Calculated properties

Within r2SCAN meta-GGA, orthorhombic As4 Ni1 Pd1 Sr2 in Amm2, no. 38 is found to have a cell volume V of 337.0 Å³, a number of formula units Z of 2 and a volume per atom of 21.06 Å³.
hexagonal C2 Si1 Zr1 in P63mc, no. 186 was studied in DFT (PBE), where its cell volume V equals 107.9 Å³ and its number of atoms in the cell equals 8.
Within DFT (PBEsol), zinc-blende CdTe in F-43m is found to have a cell volume V of 273.2 Å³, a number of formula units Z of 4 and a volume per atom of 34.15 Å³.
Within r2SCAN meta-GGA, cubic Ag3 Ca10 Sr1 in Fm-3m, no. 225 is found to have a cell volume V (Z = 8) of 4209 Å³.